Within r2SCAN+rVV10, C32H24N2O2 in C2 is found to have an occupation n_2p per N atom of 3.1 and a N 2p-band center vs. VBM (occupied states) of -5.57 eV.
Sr2SnO2S2 in C2/m (at 300 K) was studied in DFT-r2SCAN, where its κ_L equals 3.7 W/mK, its κ_lat without phonon-isotope scattering equals 3.7 W/mK, its phonon thermal conductivity for a grain size of 100 nm equals 2.5 W/mK, its thermal diffusivity due to phonons equals 2.0 mm²/s, its volumetric heat capacity at constant volume equals 1.82 MJ/(m³ K) and its heat-capacity-weighted anharmonic phonon linewidth as a percentage of frequency equals 3.1.
Dy5Zn3 in P4/mmm was studied in DFT-r2SCAN, where its volumetric mass density equals 8.46 g/cm3, its energy relative to the most stable decomposition products equals 28 meV atom⁻¹ and its total DOS at the Fermi energy equals 1.00 per eV per atom.
Within DFT-r2SCAN, FrMgAlF6 in Imma is found to have an effective hole mass parallel to b of 8.9 m_e, an effective hole mass along the crystallographic c axis of 27 m_e and a m_h* (∥ a) of 43 m_e.
Within DFT-r2SCAN, PaReAl2 in P21/m is found to have a theoretical E_g^SOC of 0.00 eV.
Within WC, SrCaPt2Ga4 in Amm2 (remark: doubtful: it includes the strain energy of another functional's geometry) is found to have a ΔH_f of -0.76 eV/atom.
Pr2O2Se in P-3m1 (at 600 K) was studied in DFT-r2SCAN, where its κ_L equals 6.1 W/mK, its κ_lat without phonon-isotope scattering equals 6.2 W/mK, its phonon thermal conductivity for a grain size of 100 nm equals 4.5 W/mK, its thermal diffusivity due to phonons equals 3.1 mm²/s, its volumetric heat capacity at constant volume equals 1.99 MJ/(m³ K) and its heat-capacity-weighted anharmonic phonon linewidth as a percentage of frequency equals 3.1.
Y5PtCu4 in P4/mmm was studied in DFT-r2SCAN, where its average partial charge on yttrium by Bader partitioning equals 1.56 e, its average partial charge on platinum by Bader partitioning equals -1.92 e and its average partial charge on copper by Bader partitioning equals -1.47 e.
The (101) surface of Cu2Sb-type MnAlGe in P4/nmm (ending in Al over Mn) was studied in DFT-r2SCAN, where its scalar surface stress ½ Tr f (positive if tensile) equals -0.6 N/m.
Li3AuO3 in P42/mnm was studied in DFT-r2SCAN, where its Li-projected ⟨ω_ph⟩ equals 422 cm⁻¹, its Au-projected ⟨ω_ph⟩ equals 144 cm⁻¹ and its O-projected ⟨ω_ph⟩ equals 436 cm⁻¹.
Within DFT-r2SCAN, monoclinic CuF2 is found to have a C44 of 77.1 GPa, a C55 of 32.1 GPa, a C66 of 32.3 GPa, a C15 of -14.1 GPa, a C25 of -3.9 GPa and a C35 of -26.9 GPa.
Within DFT-r2SCAN, Y3BiS6 in P21/m is found to have a principal EFG component V_zz at the Bi site of -10.9 ×10²¹ V/m², an EFG asymmetry parameter η at the Bi site of 0.20, a magnitude of the Bi quadrupole coupling constant of 111 MHz and a highest zero-field quadrupole resonance frequency of the Bi nuclei of 18.4 MHz.